When SrNiCu4 in P-6m2 is calculated with r²SCAN, the N(E) within ~0.2 eV of E_F is 0.320 states/eV per atom.

We ran r²SCAN on orthorhombic GaBaON in Pca2₁ and found that its maximum polar-mode LO frequency ω_LO is 747 cm-1.

We ran LDA on rhombohedral Mg₃HgTeSe₃ in R3m (remark: doubtful: it includes the strain energy of another functional's geometry) and found that its alloy formation enthalpy from the P4̄3m parent compounds HgMg₃Se₄ and HgMg₃Te₄ is 11.96 meV atom⁻¹.

We ran SevenNet-0 (machine-learned potential) on monoclinic PbCa₄SeI₂ in P2/m (remark: doubtful: it relaxed to a cell whose proportions differ from the given one's by over 8%) and found that its bulk modulus B_0 is 26 GPa.

When hexagonal GdLa₂O₄ in P6₃/mmc is calculated with r²SCAN, the enthalpy of formation is -3.47 eV per atom.

When Si/SiGe (Ge content 53.125%), pseudomorphic on Ge(001) is calculated with HSE06 + SOC, the conduction band step from Si to Si₀.₄₆₈₇₅Ge₀.₅₃₁₂₅ is 0.461 eV, the valence band step from Si₀.₄₆₈₇₅Ge₀.₅₃₁₂₅ to Si is -0.248 eV, the theoretical energy gap of Si is 0.469 eV and the theoretical energy gap of Si₀.₄₆₈₇₅Ge₀.₅₃₁₂₅ is 0.681 eV.

When a two-dimensional crystal of SnS₂ (strained +1.2% along both in-plane axes) is calculated with HSE06@PBE, the E_vac − E_CBM is 5.00 eV.

When orthorhombic In₂ZnPt₂NiZr₃ in Amm2 is calculated with r²SCAN, the enthalpy of formation is -0.80 eV per atom.

We ran HSE06 on orthorhombic BiSn₄Ga₂As in Aem2 (biaxially strained by +1.2% in the (001) plane) and found that its volume per atom is 31.9 Å³ per atom.

When interstitial Ge in SrCa3Ge2 in Pmc21 is calculated with r2SCAN with HSE06 band edges (remark: further charges may be stable), the luminescence band width at room temperature for capture of a hole by the defect with charge 0 is 0.21 eV.

When rhombohedral IrMgF₆ in R3̄ is calculated with r²SCAN, the N_v at room temperature is 2.1e+21 cm⁻³, the spacing between the uppermost valence band and the next one of like spin is 0.00 eV and the energy offset to the valence-band maximum of the other spin channel is 0.29 eV.

When UCo4Sn in F-43m is calculated with r²SCAN, the volume per atom is 14.6 Å³ per atom.

We ran r2SCAN+U on Mg2ZnNiO4 in P2/m and found that its elastic constant C11 is 331 GPa, its elastic constant C12 is 113 GPa, its elastic constant C13 is 104 GPa, its elastic constant C22 is 342 GPa, its elastic constant C23 is 99.7 GPa and its elastic constant C33 is 348 GPa.

When monoclinic IrRu₂ in C2/m is calculated with r²SCAN, the ε_2 at 3 eV excluding the intraband (Drude) term is 31 and the ε_2 at 5 eV excluding the intraband (Drude) term is 8.6.

We ran r2SCAN+rVV10 on Pnma Na2S5(001) on Pnna GeAsSe(001) and found that its ideal work of separation is 0.20 J/m2, its shortest film–substrate distance is 3.02 Å and its interface dipole (ID) is -0.10 eV.

We ran r2SCAN+rVV10 on monoclinic La₄As₂PSe in P2/m and found that its ε_2 at 3 eV excluding the intraband (Drude) term is 6.8 and its ε_2 at 5 eV excluding the intraband (Drude) term is 7.7.

We ran PBEsol on tetragonal Al₄IrRh₃ in P4/mmm (biaxially strained by +2% in the (110) plane) and found that its N(E) within ~0.2 eV of E_F is 0.340 states/eV per atom, its ΔE vs. the undeformed cell is 12.50 meV atom⁻¹ and its mean in-plane stress (negative in compression) is 7.152 GPa.

When monoclinic In₂Ag₂Se₃S in Pm ([010] axis strained uniaxially by +1%) is calculated with PBEsol, the lowest zone-center optical phonon frequency (negative if imaginary) is 19.81 cm-1.

We ran r2SCAN+rVV10 on B₀.₆C₀.₁N₀.₃ glass (ρ = 2.279 g/cm³) (remark: a learned potential made the glass) and found that its k_min(300 K) in the Cahill-Pohl model is 1.8 W m-1 K-1, its Cahill-Pohl minimum thermal conductivity at high temperature is 3.2 W m-1 K-1, its longitudinal sound velocity is 11.0 km/s and its transverse elastic wave velocity is 6.45 km/s.

When a (010)-oriented surface of monoclinic Sc₆SiS₅ in C2/m (terminated by Sc₂S₂ over Sc₂SiS) is calculated with r²SCAN, the γ_surf is 1.11 J/m2.

When As₃₂Ge₂₂Se₃₀Te₁₆ glass is calculated with r²SCAN (remark: a learned potential made the glass), the static dielectric constant ε_0 is 12.643.

We ran r²SCAN on orthorhombic MoMgB₄ in Immm and found that its bulk modulus B_0 is 237 GPa.

We ran HSE06 + SOC on InGaN (In content 6.25%)/AlGaN (Al content 68.75%), pseudomorphic on GaN(0001) (remark: this method failed a lab check: barrier for holes) and found that its valence band step from Al₀.₆₈₇₅Ga₀.₃₁₂₅N to In₀.₀₆₂₅Ga₀.₉₃₇₅N is 0.491 eV.

We ran r²SCAN on Pt4Au in R-3m and found that its Pt-5d N(E_F) per eV per Pt atom is 1.70 and its Au-5d N(E_F) per eV per Au atom is 0.24.